Calculations on Sr2AuAs [No. 166] with MACE-MPA-0 (machine-learned potential) yield a volume of the conventional unit cell (hexagonal axes) of 393.2 Å³ and a number of atoms in the cell of 12.

With r²SCAN, we obtain for Al3B4N [No. 8] a volume of the conventional unit cell of 153.1 Å³ and a number of atoms in the cell of 16.

Calculations on Cd2ZnSe2Te [I-4m2] with GGA-PBEsol yield a volume of the conventional unit cell (Z = 2) of 334.9 Å³ and a volume per atom of 27.91 Å³.

With r²SCAN, we obtain for Cs2K3Li3BaMgNi2As4S4 [P-1] a volume of the conventional unit cell (40 atoms) of 1011 Å³.

Calculations on cubic germanium(II) selenide with rev-vdW-DF2 yield a volume of the conventional unit cell (Z = 4) of 179.3 Å³.

With HISS, we obtain for LaSc2NS2 [No. 164] a volume of the conventional unit cell (6 atoms) of 103.7 Å³.

With MACE-MPA-0 (machine-learned potential), we obtain for NbZrTiO6 [No. 156] a volume of the conventional unit cell (Z = 1) of 95.17 Å³.

With r²SCAN, we obtain for Sc11Cu4Al9 [No. 65] a volume of the conventional unit cell of 878.9 Å³ and a number of formula units Z of 2.